Calculated properties

With r2SCAN+rVV10, we obtain for iron diindium tetraselenide (FeIn$_2$Se$_4$) [No. 121] a u$_{rms}$,∥c(Fe, 298 K) of 0.112 angstrom, a u$_{rms}$ of Fe perpendicular to c at 298 K of 0.131 angstrom, a u$_{rms}$,∥c(In, 298 K) of 0.125 angstrom, a u$_{rms}$ of In perpendicular to c at 298 K of 0.114 angstrom, a u$_{rms}$,∥c(Se, 298 K) of 0.113 angstrom and a u$_{rms}$ of Se perpendicular to c at 298 K of 0.122 angstrom.
Calculations on MgCuP [No. 62] with r2SCAN yield a √⟨u_a²⟩ of Mg at 298 K of 0.097 angstrom, an rms displacement of Mg along the b axis at 298 K of 0.098 angstrom, a u$_{rms}$,∥c(Mg, 298 K) of 0.087 angstrom, a √⟨u_a²⟩ of Cu at 298 K of 0.114 angstrom, an rms displacement of Cu along the b axis at 298 K of 0.104 angstrom and a u$_{rms}$,∥c(Cu, 298 K) of 0.096 angstrom.
Calculations on atacamite dicopper chloride trihydroxide with r2SCAN yield a √⟨u_a²⟩ of H at 298 K of 0.160 angstrom, an rms displacement of H along the b axis at 298 K of 0.147 angstrom, a u$_{rms}$,∥c(H, 298 K) of 0.172 angstrom, a √⟨u_a²⟩ of Cl at 298 K of 0.110 angstrom, an rms displacement of Cl along the b axis at 298 K of 0.127 angstrom and a u$_{rms}$,∥c(Cl, 298 K) of 0.126 angstrom.
With r2SCAN, we obtain for SrCaZnP$_2$ [No. 36] a √⟨u_a²⟩ of Sr at 298 K of 0.094 angstrom, an rms displacement of Sr along the b axis at 298 K of 0.110 angstrom, a u$_{rms}$,∥c(Sr, 298 K) of 0.093 angstrom, a √⟨u_a²⟩ of Ca at 298 K of 0.096 angstrom, an rms displacement of Ca along the b axis at 298 K of 0.104 angstrom and a u$_{rms}$,∥c(Ca, 298 K) of 0.122 angstrom.
Calculations on CaZnFe(AsO$_4$)$_2$(O$_2$) [No. 2] with r2SCAN+U yield a √⟨u_a²⟩ of O at 298 K of 0.097 angstrom, an rms displacement of O along the b axis at 298 K of 0.097 angstrom and a u$_{rms}$,∥c(O, 298 K) of 0.100 angstrom.
With r2SCAN+rVV10, we obtain for BaSrCa2Se4 [P2/m] a √⟨u_a²⟩ of Ba at 298 K of 0.094 angstrom, an rms displacement of Ba along the b axis at 298 K of 0.092 angstrom, a u$_{rms}$,∥c(Ba, 298 K) of 0.095 angstrom, a √⟨u_a²⟩ of Sr at 298 K of 0.096 angstrom, an rms displacement of Sr along the b axis at 298 K of 0.097 angstrom and a u$_{rms}$,∥c(Sr, 298 K) of 0.102 angstrom.
With r2SCAN, we obtain for CaPdSeO$_6$ [No. 149] a u$_{rms}$,∥c(Ca, 298 K) of 0.074 angstrom, a u$_{rms}$ of Ca perpendicular to c at 298 K of 0.083 angstrom, a u$_{rms}$,∥c(Pd, 298 K) of 0.070 angstrom, a u$_{rms}$ of Pd perpendicular to c at 298 K of 0.053 angstrom, a u$_{rms}$,∥c(Se, 298 K) of 0.071 angstrom and a u$_{rms}$ of Se perpendicular to c at 298 K of 0.054 angstrom.
Calculations on BaZnOSe [Cmcm] with r2SCAN yield a √⟨u_a²⟩ of Ba at 298 K of 0.098 angstrom, an rms displacement of Ba along the b axis at 298 K of 0.101 angstrom, a u$_{rms}$,∥c(Ba, 298 K) of 0.097 angstrom, a √⟨u_a²⟩ of Zn at 298 K of 0.091 angstrom, an rms displacement of Zn along the b axis at 298 K of 0.088 angstrom and a u$_{rms}$,∥c(Zn, 298 K) of 0.090 angstrom.
With r2SCAN, we obtain for Ba2CuTeO6 [I4/mmm, No. 139] a u$_{rms}$,∥c(Ba, 298 K) of 0.083 angstrom, a u$_{rms}$ of Ba perpendicular to c at 298 K of 0.073 angstrom, a u$_{rms}$,∥c(Cu, 298 K) of 0.099 angstrom, a u$_{rms}$ of Cu perpendicular to c at 298 K of 0.063 angstrom, a u$_{rms}$,∥c(Te, 298 K) of 0.061 angstrom and a u$_{rms}$ of Te perpendicular to c at 298 K of 0.054 angstrom.
Calculations on MnBO$_3$ [No. 15] with r2SCAN+U yield a √⟨u_a²⟩ of Mn at 298 K of 0.066 angstrom, an rms displacement of Mn along the b axis at 298 K of 0.056 angstrom, a u$_{rms}$,∥c(Mn, 298 K) of 0.070 angstrom, a √⟨u_a²⟩ of B at 298 K of 0.069 angstrom, an rms displacement of B along the b axis at 298 K of 0.060 angstrom and a u$_{rms}$,∥c(B, 298 K) of 0.076 angstrom.
With r2SCAN, we obtain for BaCa(SeO$_4$)$_2$ [No. 148] a u$_{rms}$,∥c(O, 298 K) of 0.132 angstrom and a u$_{rms}$ of O perpendicular to c at 298 K of 0.122 angstrom.
With r2SCAN, we obtain for orthorhombic calcium metatantalate a √⟨u_a²⟩ of O at 298 K of 0.075 angstrom, an rms displacement of O along the b axis at 298 K of 0.073 angstrom and a u$_{rms}$,∥c(O, 298 K) of 0.076 angstrom.
With r2SCAN, we obtain for CaSiN2 [Pbca] a √⟨u_a²⟩ of N at 298 K of 0.087 angstrom, an rms displacement of N along the b axis at 298 K of 0.086 angstrom and a u$_{rms}$,∥c(N, 298 K) of 0.071 angstrom.
With r2SCAN, we obtain for HfV4S8 [P63/mmc] a u$_{rms}$,∥c(Hf, 298 K) of 0.061 angstrom, a u$_{rms}$ of Hf perpendicular to c at 298 K of 0.081 angstrom, a u$_{rms}$,∥c(V, 298 K) of 0.069 angstrom, a u$_{rms}$ of V perpendicular to c at 298 K of 0.067 angstrom, a u$_{rms}$,∥c(S, 298 K) of 0.076 angstrom and a u$_{rms}$ of S perpendicular to c at 298 K of 0.076 angstrom.